Calculations on La6IrAg2 in P2_1/c with DFT-r2SCAN yield a N(EF) with SOC of 1.08 per eV per atom.
Calculations on Au2NbAl in P4/mmm with DFT-r2SCAN yield a N(EF) with SOC of 0.51 per eV per atom.
With DFT-r2SCAN, we obtain for CoNiSb in P4/nmm a N(EF) with SOC of 1.00 per eV per atom.
With DFT-r2SCAN, we obtain for Hf2In in I4/mmm a N(EF) with SOC of 0.41 per eV per atom.